Computed values

r²SCAN+rVV10 run on Ba4Mg21Te5 (P321, trigonal) finished: ρ_calc = 3.25 g/cm3, decomposition energy (negative if stable) = 88 meV atom⁻¹, cohesive energy = 2.53 eV atom⁻¹, DOS at the Fermi level = 0.31 per eV per atom
DFT (r2SCAN) run on Sc3Ir2Si3 (Cmcm, orthorhombic) finished: enthalpy of formation = -1.1 eV atom⁻¹
hybrid DFT (HSE06) run on AgYTe2 (P3m1, trigonal) finished: calculated direct gap Eg^dir = 2.41 eV
r²SCAN+rVV10 run on δ-rubidium lead iodide finished: ρ_calc = 5.28 g/cm3, decomposition energy (negative if stable) = -15 meV atom⁻¹, cohesive energy = 2.81 eV atom⁻¹
DFT (PBEsol) run on half-Heusler ScNiBi (remark: without LO-TO splitting) finished: highest phonon wavenumber at q = 0 (without LO–TO splitting) = 224 cm^-1
DFT (PBEsol) run on NaPCO (R3m, rhombohedral) (remark: doubtful) finished: volume = 21 Å3/atom
r²SCAN+rVV10 run on Na2Ru(OH)6 (P-1, triclinic) finished: ρ_calc = 3.21 g/cm3, decomposition energy (negative if stable) = 4 meV atom⁻¹, cohesive energy = 3.95 eV atom⁻¹
DFT (r2SCAN) run on NaCl-type zirconium monosulfide finished: ρ_calc = 5.74 g/cm3, cohesive energy = 5.88 eV atom⁻¹, DOS at the Fermi level = 0.658 per eV per atom
GW (G0W0@PBEsol) run on Cd2SeTe (P-4m2, tetragonal) finished: calculated band gap = 1.0 eV
PBEsol, from the optical spectrum run on LiMg2HgCd2 (Pmma), wavelength: 250, thickness: 10 finished: plasma frequency ωp of the free electrons = 6.70 eV
DFT (PBEsol) run on SrRu2As2 (I4/mmm) finished: logarithmically averaged phonon energy ħω_log = 11.5 meV, clean-limit London penetration depth = 68 nm, superconducting coherence length in the clean limit = 1827 nm, λ × mean-squared phonon energy = 111 meV²
DFT (r2SCAN) run on AlWC2 (P-6m2, hexagonal) finished: ab-plane electron-phonon resistivity at room temperature = 8.432 μΩ·cm, 300 K lattice-scattering resistivity along c = 9.553 μΩ·cm, electronic mean free path at room temperature = 16.60 nm
HSE06@PBE run on galena (lead sulfide) (Fm-3m, cubic), started as rocksalt finished: calculated band gap = 0.7 eV [measured: band gap 0.42 eV (NaCl type)]
DFT (r2SCAN) run on SrCd3O4 (Pm-3m, cubic) finished: volume = 14 Å3/atom
PET-OMat-S (machine-learned potential) run on Fe2CoNiB2 (Fmm2, orthorhombic) finished: enthalpy of formation = -0.3 eV atom⁻¹
PBE+D3(BJ) run on Mo4Se7S (R3m, rhombohedral), sheet, 1 layer finished: cleavage energy = 0.6 J m⁻²
DFT (r2SCAN) run on YZnIn6P8 (F-43m, cubic) finished: enthalpy of formation = -0.4 eV atom⁻¹
r²SCAN+rVV10 run on Ca3Mn3SnGe2 (P4/nmm, tetragonal) finished: ρ_calc = 4.54 g/cm3, decomposition energy (negative if stable) = 14 meV atom⁻¹, cohesive energy = 3.77 eV atom⁻¹
DFT (r2SCAN) run on VCo2NiSi2(010) surface (P2_1/m, monoclinic), 7.1 Å film (remark: doubtful: it includes the strain energy of another functional's geometry) finished: γ_surf = 2.6 J m⁻²
DFT (r2SCAN) run on hexagonal sodium bismuth fluoride finished: ρ_calc = 6.51 g/cm3, decomposition energy (negative if stable) = 14 meV atom⁻¹, cohesive energy = 3.90 eV atom⁻¹
DFT (r2SCAN) run on GdPt4Cd2 (I4/mmm, tetragonal) finished: ρ_calc = 14.90 g/cm3, cohesive energy = 4.74 eV atom⁻¹, DOS at the Fermi level = 0.45 per eV per atom
HSEsol run on W3Te2S4, sheet (remark: doubtful: it includes the strain energy of another functional's geometry) finished: mixing energy relative to isostructural WTe2 and WS2 sheets = 10.72 meV atom⁻¹
vdW-DF-cx run on SiGe (P63/mmc) finished: calculated band gap = 0.0 eV [measured: Si0.5Ge0.5 (alloy, amorphous): optical gap 1.43 eV (film, hydrogenated a-Si,Ge:H, about 50 at.% Ge, magnetron sputtered, Tauc plot)]
DFT (r2SCAN) run on β-manganese dioxide finished: magnetic moment = 0.0 μB/atom
DFT (PBE) run on GeIrS (P2_1/c, monoclinic) finished: ρ_calc = 9.70 g/cm3, decomposition energy (negative if stable) = -103 meV atom⁻¹, cohesive energy = 5.17 eV atom⁻¹
hybrid DFT (HSE06) run on AgPbBiSe3 (P3m1, trigonal) finished: calculated direct gap Eg^dir = 0.93 eV [measured: AgPbBiSe3 (cubic, Fm-3m): band gap 0.48 eV]
DFT (r2SCAN) run on SrCaTl4In2 (I4/mmm, tetragonal) finished: enthalpy of formation = -0.3 eV atom⁻¹
DFT (r2SCAN) run on YCoNi2B2 (Cmmm, orthorhombic) finished: volume = 11 Å3/atom
r²SCAN+rVV10, harmonic run on RbAgSe4 (P212121) finished: max. phonon freq. (r2SCAN) = 254 cm^-1, largest imaginary phonon frequency (r2SCAN, given as negative, 0 if none) = 0 cm^-1, minimum optical phonon frequency at q = 0 (r2SCAN, imaginary given as negative) = 24 cm^-1, mean vibration frequency of rubidium atoms with the r²SCAN meta-GGA = 69 cm^-1, 1D u_rms(Rb) at 0 K (r2SCAN) = 0.0576 Å, ⟨F⟩_Rb (r²SCAN) = 27 N/m
DFT (r2SCAN) run on Sr2BeCrN4 (I-4, tetragonal) finished: ρ_calc = 4.64 g/cm3, cohesive energy = 4.65 eV atom⁻¹
DFT (r2SCAN) run on Mg2Pd4SnSi (P4/mmm, tetragonal) finished: calculated band gap = 0.0 eV
a learned potential, quasi-harmonic to first order, on a structure that the potential relaxed and DFT didn't run on Mo4PdP5 (P6_3/mmc, hexagonal) finished: linear thermal expansion coefficient αc at room temperature calculated with a machine learning interatomic potential = 15.0 ppm/K